First-principles data

compound  symmetry  case  method  remark  result
Sr3Mg3In8  Immm  -  DFT-r2SCAN  -  superconducting temperature at other mu star (0.10) 0.31 K; superconducting temperature at other mu star (0.16) 0.00 K
La<sub>3</sub>Cu<sub>3</sub>Sb<sub>4</sub>  I-43d, no. 220  T/K = 300  DFT-r2SCAN  -  median speed (heat carriers) 2.2 km/s
MnTa<sub>2</sub>Te<sub>6</sub>  C2/m, no. 12  -  r2SCAN+rVV10  -  states at the Fermi level 0.41 per eV per atom
Na2Ni3(PO4)2(OH)2  C2/m  -  r2SCAN+U  -  rms displacement along one axis at 298 K (Na) 0.164 Å; rms displacement along one axis at 298 K (Ni) 0.075 Å; rms displacement along one axis at 298 K (H) 0.141 Å; rms displacement along one axis at 298 K (P) 0.069 Å; rms displacement along one axis at 298 K (O) 0.095 Å
BaB<sub>4</sub>O<sub>7</sub>  Pmn2<sub>1</sub>, no. 31  -  DFT-r2SCAN  -  mean Bader basin volume (Ba) 20.8 Å³; mean Bader basin volume (B) 1.2 Å³; mean Bader basin volume (O) 11.6 Å³
interface between PtSi and InGaAs<sub>2</sub> (001)  -  -  r2SCAN with HSE06 band edges  this method failed a lab check: a barrier's change between two contacts on one III–V crystal; this method failed a lab check: a barrier's change between two nitrides or other such compounds on Si or Ge  electron barrier 0.0468 eV; hole barrier 0.472 eV
Ca<sub>2</sub>MnI<sub>6</sub>  -  V<sub>Mn</sub><sup>×</sup> in a sheet, cell size N<sub>atoms</sub> = 36  DFT (LDA)  doubtful: the moment doesn't fit the electron count, so bands are partly filled on this k-mesh  net spin moment of the cell 14.19 μB; largest spin moment on one atom 4.087 μB
C54 TiSi<sub>2</sub>  -  dilute Fe solute  DFT-r2SCAN  it replaces Ti  heat of solution at saturation 1.21 eV; change of volume -6.2 Å³ per solute atom; solute moment 2.2 μB
BaBiO(BO<sub>3</sub>)  C2/m, no. 12  -  DFT-r2SCAN  -  highest phonon frequency 1355 cm-1; highest longitudinal phonon frequency at gamma 1355 cm-1; mean phonon frequency 399 cm-1; Debye temperature of the mean phonon frequency 766 K; widest phonon gap 329 cm-1; zero point energy 74.3 meV/atom
ordered Hg<sub>0.25</sub>Mg<sub>0.75</sub>S<sub>0.75</sub>Te<sub>0.25</sub>  P3m1, no. 156  -  DFT (LDA)  -  computed band gap 0.00 eV
Rb4AuBr3  Cmmm  -  MACE-MPA-0 (machine-learned potential)  without LO-TO splitting  highest zone-center phonon frequency 91 cm-1
Ra3HfSn2O9  P-3m1  -  DFT-r2SCAN  -  mean Bader basin volume (Ra) 24.1 Å³; mean Bader basin volume (Hf) 9.9 Å³; mean Bader basin volume (Sn) 9.9 Å³; mean Bader basin volume (O) 13.2 Å³
K<sub>3</sub>Bi<sub>2</sub>NpS<sub>6</sub>  C2/m, no. 12  -  r2SCAN+rVV10  -  volume 26.9 Å³/atom
Ni<sub>5</sub>SbAs  P4/mmm, no. 123  -  DFT-r2SCAN  -  quadrupole coupling size (As) 42.4 MHz; highest NQR line (As) 21.2 MHz
TiRuTeO<sub>7</sub>  P2<sub>1</sub>, no. 4  -  r2SCAN+rVV10  -  largest atomic moment 0.87 μB; magnetisation 0.00 T
Ti<sub>4</sub>GaGe<sub>3</sub>Sb<sub>3</sub>Te  P-4m2, no. 115  -  DFT-r2SCAN  -  net magnetic moment 0.00 μB/atom
V6SbP  F4132  -  DFT-r2SCAN  -  density 7.07 g/cm³; energy above competing phases 23 meV/atom; cohesive energy 4.73 eV/atom; states at Fermi level 0.32 per eV per atom
NiIr5Ga6  P2/m  -  DFT-r2SCAN  -  states at the Fermi level per eV per atom of its element (Ni 3d) 0.47; states at the Fermi level per eV per atom of its element (Ir 5d) 0.36; states at the Fermi level per eV per atom of its element (Ga 4s) 0.044; states at the Fermi level per eV per atom of its element (Ga 4p) 0.11
K<sub>4</sub>Ce<sub>3</sub>VO<sub>8</sub>  R-3m, no. 166  -  r2SCAN+U  -  states at the Fermi level per eV per atom of its element (Ce 5d) 0.011; states at the Fermi level per eV per atom of its element (Ce 4f) 3.48; states at the Fermi level per eV per atom of its element (V 3d) 0.20; states at the Fermi level per eV per atom of its element (O 2p) 0.006
SmAgPb  P6<sub>3</sub>mc, no. 186  -  SevenNet-l3i5 (machine-learned potential)  -  volume 26.2 Å³/atom
C<sub>22</sub>H<sub>34</sub>MnN<sub>6</sub>O<sub>12</sub>  P-1, no. 2  -  r2SCAN+rVV10  -  energy above hull 138 meV/atom; cohesive energy 4.69 eV/atom; density 1.62 g/cm³
NaAt  Fm-3m, no. 225  -  r2SCAN+rVV10  -  computed least direct gap 3.18 eV; computed band gap with spin-orbit coupling 2.29 eV; computed least direct gap with spin-orbit coupling 2.29 eV
Sr<sub>2</sub>MnMoN<sub>4</sub>  Pmmn, no. 59  -  r2SCAN with spin–orbit coupling  -  magnetic anisotropy constant 0.16 MJ/m³; magnetic anisotropy energy 0.13 meV per magnetic atom
Sn3GeS2Se6  P3m1  -1.2% uniaxial strain along [1-100]  rVV10  -  lowest optical phonon at the zone centre (negative if imaginary) 15.96 cm⁻¹
(100) RbSrSb surface  P4/nmm, no. 129  8.4 Å thick film  TM  -  surface electron affinity 2.58 eV
Eu2TeI2  R-3m  -  r2SCAN+rVV10 shifted to the HSE06 gap  -  refractive index at 589 nm (across c) 2.80; refractive index at 589 nm (along c) 2.34
Sm<sub>3</sub>(BO<sub>3</sub>)S<sub>3</sub>  P-1, no. 2  -  DFT-r2SCAN  4f levels left out  gap slope with pressure -23.0 meV/GPa; computed gap slope with log volume 2.25 eV; computed least direct gap slope with log volume 2.17 eV; hydrostatic bulk modulus 97.9 GPa
HgTe  P3<sub>2</sub>21, no. 154  -  r2SCAN+rVV10  -  isochoric specific heat at 298 K 0.149 J/(g K)
L12 CrPd<sub>3</sub>  Pm-3m, no. 221  -  DFT-r2SCAN  -  colour CIELAB (L*) 80; colour CIELAB (a*) 9; colour CIELAB (b*) 0.00; colour CIELAB (C*) 9
Ba(ClO<sub>4</sub>)<sub>2</sub>·3H<sub>2</sub>O  P6<sub>3</sub>/m, no. 176  electrons  HSE06 with spin–orbit coupling  -  Seebeck coefficient at 300 K (doping 1e+18 per cm³) -411 μV/K; Seebeck coefficient at 300 K (doping 1e+19 per cm³) -219 μV/K; Seebeck coefficient at 300 K (doping 1e+20 per cm³) -70 μV/K
Cs<sub>2</sub>HgI<sub>2</sub>F<sub>2</sub>  I4/mmm, no. 139  -  r2SCAN+rVV10  -  formation energy -1.83 eV/atom
(0001) La<sub>5</sub>Sb<sub>3</sub> surface  P6<sub>3</sub>/mcm, no. 193  -  r2SCAN+rVV10  -  surface energy 0.91 J/m2